Calculated properties

Ca3RhPt2Cd3 (space group #189)
functional: DFT-r2SCAN
density ρ: 8.07 g/cc
decomposition energy (negative if stable): -5 meV/atom
cohesive energy: 3.60 eV atom⁻¹
electronic DOS g(E_F): 0.25 per eV per atom

CsSnVO4 (space group #164)
functional: r²SCAN+rVV10
density ρ: 3.93 g/cc
cohesive energy: 5.16 eV atom⁻¹

Ta2BeB6 (space group P6mm)
functional: DFT-r2SCAN
density ρ: 9.11 g/cc
cohesive energy: 6.77 eV atom⁻¹
electronic DOS g(E_F): 0.16 per eV per atom

Li7VN4 (lithium nitridovanadate) (space group #121)
functional: DFT-r2SCAN
density ρ: 2.37 g/cc
decomposition energy (negative if stable): 30 meV/atom
cohesive energy: 3.80 eV atom⁻¹
lab value: Li7VN4 (fluorite superstructure, P-43n): density 2.33 g/cm³ (X-ray diffraction)

GdPdP (space group #194)
functional: DFT-r2SCAN
density ρ: 8.49 g/cc
decomposition energy (negative if stable): -39 meV/atom
cohesive energy: 5.19 eV atom⁻¹
electronic DOS g(E_F): 0.28 per eV per atom

Cu16Si11O24 (space group P-4)
functional: DFT-r2SCAN
density ρ: 4.03 g/cc
decomposition energy (negative if stable): 91 meV/atom
cohesive energy: 5.49 eV atom⁻¹
electronic DOS g(E_F): 0.11 per eV per atom

rocksalt titanium carbide, under biaxial strain of -1.6% in the (001) plane
functional: DFT-PBEsol
density ρ: 5.152 g/cc
mean nearest-neighbour distance: 2.112 angstrom
shortest bond length from C to its first coordination sphere: 2.112 angstrom
largest C–ligand distance in the first coordination shell: 2.163 angstrom
strain perpendicular to the (001) plane: 0.758 %
lab value: unstrained TiC (face centered cubic, Fm-3m): density 4.92 g/cm³

AgSnF8 (space group #12)
functional: DFT-r2SCAN
density ρ: 4.59 g/cc
cohesive energy: 3.04 eV atom⁻¹

ZnFe2TcO6 (space group #155)
functional: DFT-r2SCAN
density ρ: 5.95 g/cc
decomposition energy (negative if stable): 32 meV/atom
cohesive energy: 5.05 eV atom⁻¹

La6Os6Cu2Br3 (space group #156)
functional: DFT-PBE
density ρ: 8.36 g/cc
decomposition energy (negative if stable): 31 meV/atom
cohesive energy: 5.72 eV atom⁻¹
electronic DOS g(E_F): 0.77 per eV per atom

LaCo2B2C (space group I4/mmm)
functional: DFT-r2SCAN
density ρ: 6.85 g/cc
decomposition energy (negative if stable): 111 meV/atom
cohesive energy: 5.85 eV atom⁻¹
electronic DOS g(E_F): 0.35 per eV per atom

UPdPt2 (space group #123)
functional: r²SCAN+rVV10
density ρ: 17.36 g/cc
decomposition energy (negative if stable): -3 meV/atom
cohesive energy: 6.47 eV atom⁻¹
electronic DOS g(E_F): 0.95 per eV per atom

Sm4Sc22Au7 (space group #148)
functional: DFT-r2SCAN
density ρ: 6.38 g/cc
decomposition energy (negative if stable): 54 meV/atom
electronic DOS g(E_F): 0.74 per eV per atom

LiBO2 (lithium metaborate) (space group #26)
functional: r²SCAN+rVV10
density ρ: 2.90 g/cc
decomposition energy (negative if stable): 73 meV/atom
cohesive energy: 5.94 eV atom⁻¹
lab value: LiBO2 (P21/c): density 2.18 g/cm³

Li2MoGa4 (space group #139)
functional: DFT-r2SCAN
density ρ: 5.86 g/cc
cohesive energy: 3.11 eV atom⁻¹
electronic DOS g(E_F): 0.272 per eV per atom

MgCO3 (space group Pnma)
functional: DFT-PBE
density ρ: 2.81 g/cc
decomposition energy (negative if stable): 35 meV/atom
cohesive energy: 5.74 eV atom⁻¹
lab value: MgCO3 (R-3c): cohesive energy 2707.7 kJ/mol (298.15 K, atomisation enthalpy at 298 K); MgCO3 (magnesite, R-3c): density 3 g/cm³

LaRh4Si6 (space group #187)
functional: DFT-r2SCAN
density ρ: 7.13 g/cc
cohesive energy: 5.59 eV atom⁻¹
electronic DOS g(E_F): 0.25 per eV per atom

CdP2O6 (cadmium metaphosphate) (space group #15)
functional: DFT-r2SCAN
density ρ: 3.66 g/cc
decomposition energy (negative if stable): 7 meV/atom
cohesive energy: 4.93 eV atom⁻¹
lab value: CdP2O6 (orthorhombic, P212121): density 3.88 g/cm³ (X-ray diffraction)

LaIr3Zn2 (space group #191)
functional: DFT-r2SCAN
density ρ: 13.46 g/cc
cohesive energy: 5.22 eV atom⁻¹
electronic DOS g(E_F): 0.64 per eV per atom

Cr7Ni2Sb8 (space group #8)
functional: DFT-r2SCAN
density ρ: 7.09 g/cc
decomposition energy (negative if stable): 88 meV/atom
cohesive energy: 3.26 eV atom⁻¹
electronic DOS g(E_F): 0.42 per eV per atom

Ca3Mg2Bi2Te2 (space group #166)
functional: DFT-r2SCAN
density ρ: 4.97 g/cc
decomposition energy (negative if stable): 11 meV/atom
cohesive energy: 3.32 eV atom⁻¹

LuScSnI2 (space group #10)
functional: DFT-r2SCAN
density ρ: 5.86 g/cc
cohesive energy: 3.95 eV atom⁻¹

Rb2TaOF5 (space group I4)
functional: r²SCAN+rVV10
density ρ: 4.64 g/cc
decomposition energy (negative if stable): 51 meV/atom
cohesive energy: 5.24 eV atom⁻¹

RbNiCl3 (rubidium nickel chloride) (space group #221)
functional: r²SCAN+rVV10
density ρ: 3.74 g/cc
decomposition energy (negative if stable): 42 meV/atom
cohesive energy: 3.54 eV atom⁻¹